Simulation summary

tetragonal Cs3Pu2O7 in I4/mmm, #139 | r2SCAN meta-GGA | magnetic moment 0.0 μ_B/atom
monoclinic CuTi6Nb3O20 in C2, #5 | HSE06 hybrid DFT | magnetic moment 0.0 μ_B/atom
Ti16N17 in P-6m2 | r2SCAN+rVV10 | magnetic moment 0.0 μ_B/atom
LiCo(CO3)2 in R-3 | r2SCAN+U | magnetic moment 0.0 μ_B/atom
Cs2KSrPb2Po(CO3)2F3 in P3m1 | r2SCAN meta-GGA | magnetic moment 0.0 μ_B/atom
orthorhombic GdUTe6 in Amm2, #38 | r2SCAN+rVV10 | magnetic moment 0.3 μ_B/atom
monoclinic FrRbVSe3 in C2/m, #12 | r2SCAN+rVV10 | magnetic moment 0.0 μ_B/atom
rhombohedral MgLa2CrO6 in R-3, #148 | r2SCAN meta-GGA | magnetic moment 0.2 μ_B/atom
Ba3Np2PuO9 in P-3m1 | r2SCAN+U | magnetic moment 0.0 μ_B/atom
monoclinic C12H20N2O2 in C2/c, #15 | r2SCAN+rVV10 | magnetic moment 0.0 μ_B/atom
monoclinic MnZrSe3 in P21/m, #11 | r2SCAN+rVV10 | magnetic moment 0.0 μ_B/atom
mangangordonite (MnAl2(PO4)2(OH)2·8H2O) | r2SCAN+U | magnetic moment 0.1 μ_B/atom